Simulation summary

Q: What does r2SCAN meta-GGA give for BaMg2Ga2N4 in Cm?
A: The powder SHG coefficient is 7.85 pm/V, the maximum SHG coefficient d for parallel pump and harmonic polarizations is 15.1 pm/V and the Miller's rule coefficient Δ is 0.071 pm/V.